First-principles data

- CuZnSn₂O₆ (space group R3): PBE+D3 (remark: another spin order may be lower) total spin moment 1.0 μB/formula unit
- CsAuTlIn₃ (space group P4/mmm): r²SCAN+rVV10 magnetic moment 0.00 μB/formula unit
- Fe₃Cr₃S₈ (space group R-3m): r2SCAN total magnetic moment per formula unit 4.11 μB
- L12 TiCo₃ (space group Pm-3m): r2SCAN (remark: doubtful) net magnetic moment 2.80 μB per formula unit
- NaNi2S3 (space group R-3m): r²SCAN+rVV10 magnetic moment 0.00 μB per formula unit
- Cd₅O₂(PO₄)₂ (space group P2₁/c): r²SCAN+rVV10 magnetic moment 0.00 μB/formula unit
- Mo₂CrRhN (space group P4/mmm): AM05+SOC (remark: another spin order may be lower) net moment 0.59 μB/formula unit
- Ba₃FeRu₂O₉ (space group P6₃mc): r²SCAN+U total spin moment 0.00 μB per formula unit
- HgTe2 (space group P3221): r²SCAN+rVV10 net magnetic moment 0.00 μB per formula unit
- Y₂MnPd₄As₃ (space group P-4m2): HSE06 (remark: another spin order may be lower) total magnetic moment 4.86 μB/formula unit
- smithsonite (ZnCO₃) (space group R-3c): HSE06 magnetic moment per formula unit 0.00 μB
- Ba₂Ga (space group I4/mmm): vdW-DF3-opt2 magnetic moment per formula unit 0.00 μB